DFT results

compound, space group, system, theory, remark, net spin moment [μ_B/atom], measured
wolframite InTaO4, -, -, r²SCANh, -, 0.00, -
CrZrS2Br2, Pmm2, -, r²SCAN+rVV10, -, 0.50, -
MnNi9Zn2, P4/mmm, -, DFT (r2SCAN), -, 0.66, -
Sm2InH2, I4/mmm, -, HSE06+D3, 4f moments left out, 0.00, -
TiSBr, Pmmn, -, r²SCAN+D4, -, 0.00, -
Sc5GeS4, I4/m, -, DFT (r2SCAN), -, 0.00, -
Cr2TeO6, P42/mnm, -, r²SCAN+rVV10, -, 0.67, -
Cu2HgZn2Si2Te8, P-4, -, hybrid DFT (HSE06), -, 0.00, -
La3Te2S, P-3m1, -, DFT (r2SCAN), -, 0.00, -
CaFe2O4, P1, -, DFT (r2SCAN), -, 0.00, -
Fe2Zn2Ge, P-3m1, -, LDA+SOC, -, 0.70, -
In3Sb5O12, I-43m, -, DFT (r2SCAN), -, 0.00, -
NaBa2Cu3O6, Fmmm, -, DFT (r2SCAN), -, 0.00, -
Fr3VBr6, R-3c, -, r²SCAN+U+rVV10, -, 0.20, -
EuTl3, P63/mmc, -, DFT (r2SCAN), -, 0.00, -
Sr2MnZnO2Se2, Cm, -, WC, -, 0.00, -
MgZrAu4, C2/m, -, DFT (r2SCAN), -, 0.00, -
AuAl, C2/m, -, DFT (r2SCAN), -, 0.00, -
Ti2MnRu3, P4/mmm, fixed V2MnRu3 cell, DFT (PBEsol), -, 0.53, -
La2SnSi, Amm2, -, DFT (r2SCAN), -, 0.04, -
NbMo2Ga, P42/mmc, -, DFT (r2SCAN), -, 0.00, -
Zn2GaAl2, I4/mmm, -, vdW-DF-cx, -, 0.00, -
LiTl2MoCl6, R-3m, -, r²SCAN+U+rVV10, -, 0.00, -
PrCoO3, R-3c, -, r²SCAN+U, 4f moments left out, 0.00, -
Li2PbPuCl8, P-1, -, r²SCAN+U, -, 0.33, -
AlTiNbO6, P42nm, -, DFT (r2SCAN), -, 0.00, -
CaMnAs, P4/nmm, -, BEEF-vdW, -, 0.75, -
C12H10CuN4O4, P21/c, -, r²SCAN+rVV10, -, 0.03, -
GaSe2, P21/c, -, r²SCAN+rVV10, -, 0.00, -
Pt2B, P63/mmc, -, DFT (PBE), -, 0.00, -
MnV2O4, Fd-3m, -, r²SCAN+U, -, 0.14, saturation moment per atom = 0.293 μB (spinel)
CaCr2O4, Cmcm, -, r²SCAN+U, -, 0.00, -